Computed values

r2SCAN gives Ca2IrCu (space group P4/mmm) a unit cell volume of 82.80 Å³ and a number of atoms in the cell of 4.
r2SCAN gives monoclinic ZrNbTi₂Ge₂Si₆ (space group C2) a unit cell volume (Z = 2) of 365.3 Å³.
PET-OMat-S (machine-learned potential) predicts that rhombohedral Ti-Nb-Co compound Ti₃NbCo₈ (space group R3m) has a unit cell volume (hexagonal axes) of 444.0 Å³, a number of formula units Z of 3 and a volume per atom of 12.33 Å³.
SevenNet-0 (machine-learned potential) predicts that InSn (space group Pm-3m) has a unit cell volume (2 atoms) of 54.89 Å³.
PBEsol+D3 gives 2H-stannic sulfide a unit cell volume of 65.15 Å³ and a number of formula units Z of 1.
r²SCAN+rVV10 predicts that K2TeO3 (space group P-3) has a unit cell volume (Z = 2) of 234.2 Å³.
PET-MAD (a learned potential that was trained on r²SCAN), at its own relaxed structure and not DFT's gives Sc5Sn3 (space group P63/mcm) a unit cell volume (Z = 2) of 375.4 Å³ and a volume per atom of 23.46 Å³.
PET-OMAD-S+D3(BJ) (machine-learned potential) gives monoclinic Bi₅Sb₃Te₃Se₃ (space group Cm) a unit cell volume (28 atoms) of 814.4 Å³ and a volume per atom of 29.09 Å³.